Simulation summary

* CaY2S4 (calcium yttrium sulfide) (Pnma, #62): r²SCAN molar heat capacity at constant volume at 50 K 35.7 J/(mol K), molar heat capacity at constant volume at 100 K 95.9 J/(mol K), molar heat capacity at constant volume at 200 K 147.0 J/(mol K), molar heat capacity at constant volume at 298 K 161.0 J/(mol K), molar heat capacity at constant volume at 600 K 170.8 J/(mol K), molar heat capacity at constant volume at 1000 K 173.6 J/(mol K)
* Li2CrCl4 (lithium chromium chloride) (C2/c, #15): r2SCAN+U molar heat capacity at constant volume at 50 K 42.7 J/(mol K), molar heat capacity at constant volume at 100 K 98.0 J/(mol K), molar heat capacity at constant volume at 200 K 145.6 J/(mol K), molar heat capacity at constant volume at 298 K 160.3 J/(mol K), molar heat capacity at constant volume at 600 K 170.8 J/(mol K), molar heat capacity at constant volume at 1000 K 172.9 J/(mol K)